At the TPSSh level, AgCd₂AlSe₄ (silver cadmium aluminum selenide) (space group I4̄2m) shows a unit cell volume of 433.6 Å³ and a number of formula units Z of 2.
At the r²SCAN level, LaRh2B2 (space group Fddd) shows a unit cell volume of 604.0 Å³ and a number of formula units Z of 8.
At the PET-OMAD-S (machine-learned potential) level, the Zr-V-W compound ZrVW (space group Imma) shows a unit cell volume (12 atoms) of 204.4 Å³ and a volume per atom of 17.04 Å³.
According to PBEsol, the Ta-Mo-Ga-Sn compound Ta₈MoGa₂Sn (space group Cccm) has a unit cell volume of 820.8 Å³ and a number of formula units Z of 4.
At the r²SCAN level, the Pd-In compound Pd₂In₃ (space group P3̄m1) shows a unit cell volume (5 atoms) of 99.80 Å³ and a volume per atom of 19.96 Å³.
According to r²SCAN, MgHfIrZn (space group F-43m) has a unit cell volume (16 atoms) of 264.0 Å³.
At the PBEsol level, ordered Ge₀.₂Si₀.₈C (space group R3m) shows a unit cell volume (hexagonal axes, 30 atoms) of 319.3 Å³ and a volume per atom of 10.64 Å³.
According to PBE, the Y-Rh compound Y₂Rh (space group I4/mcm) has a unit cell volume of 297.1 Å³, a number of formula units Z of 4 and a volume per atom of 24.76 Å³.
At the r²SCAN level, CsZn4P2As (space group P4/mmm) shows a unit cell volume of 176.4 Å³, a number of formula units Z of 1 and a volume per atom of 22.05 Å³.
According to MACE-MPA-0 (a learned potential that was trained on PBE), at its own relaxed structure and not DFT's, B2 ScCu (space group Pm-3m) has a unit cell volume of 34.66 Å³, a number of atoms in the cell of 2 and a volume per atom of 17.33 Å³.
At the r²SCAN level, the Co-Cu compound CoCu₄ (space group R3̄m) shows a unit cell volume (hexagonal axes) of 170.4 Å³ and a number of atoms in the cell of 15.
According to PBEsol, Cr₃Pt₂N₂ (chromium platinum nitride) (space group P3̄m1) has a unit cell volume of 72.73 Å³ and a number of atoms in the cell of 7.
According to r²SCAN, GeSi₂ (space group Imm2) has a unit cell volume (12 atoms) of 251.0 Å³.
At the PET-OMat-S (machine-learned potential) level, the La-Ag-Sn compound La₂Ag₃Sn₆ (space group I4mm) shows a unit cell volume (22 atoms) of 581.6 Å³.
According to PBEsol+D3, AlInSi₂Te₆ (space group P312) has a unit cell volume of 290.5 Å³ and a number of formula units Z of 1.
According to PBEsol, Y₂NiSi₂ (yttrium nickel silicide) (space group C2/m) has a unit cell volume of 367.7 Å³ and a number of formula units Z of 4.